Calculated properties

| compound | symmetry | functional | result |
|---|---|---|---|
| shannonite (Pb2O(CO3)) | - | r2SCAN | elastic tensor component C44 14.4 GPa; elastic tensor component C55 18.7 GPa; elastic tensor component C66 13.7 GPa |
| monoclinic strontium zirconium fluoride SrZr2F10 | C2/c | r2SCAN | elastic tensor component C11 70.9 GPa; elastic tensor component C12 23.1 GPa; elastic tensor component C13 45.3 GPa; elastic tensor component C22 62.6 GPa; elastic tensor component C23 26.4 GPa; elastic tensor component C33 62.0 GPa |